Within GGA-PBE, orthorhombic B5 C1 K1 (Pmc21) is found to have a magnetic moment of 0.00 μB per formula unit. Pb2Mn3Ge2O12 (R-3) was studied in r2SCAN+rVV10 (remark: the magnetic order is undecided), where its M_tot per f.u. equals 0.00 μ_B.